DFT results

* CsSc(SeO3)2 (Pnma): rev-vdW-DF2 cell volume 685.6 Å³, number of atoms in the cell 40
* ZrGeO4 (P-4m2): PBEsol cell volume 63.31 Å³, number of formula units Z 1
* Li2CaMgBr6 (R3): SevenNet-l3i5 (machine-learned potential) cell volume (hexagonal axes, Z = 3) 807.2 Å³
* rutile-type ZrO2: PBE cell volume (Z = 2) 78.42 Å³, volume per atom 13.07 Å³
* Pd2Ge (P63/mmc): PBEsol cell volume 87.65 Å³, number of formula units Z 2
* V3In (P4/mmm): vdW-DF2 cell volume 65.59 Å³, number of formula units Z 1
* In4S3Se3 (Pm): rVV10 cell volume 532.0 Å³, number of formula units Z 2, volume per atom 26.60 Å³
* K2InI5 (C2): PET-MAD-S 1.6 (machine-learned potential) cell volume (16 atoms) 792.5 Å³